First-principles data

compound & space group & case & theory & remark & formation energy with Fermi level in mid gap [eV] \\
\hline
Ag2TiF6 & P42/mnm, No. 136 & Ga at the Ti position, at the chemical potential limit most favorable to the defect & r2SCAN with HSE06 band edges & further charges may be stable & -0.41 \\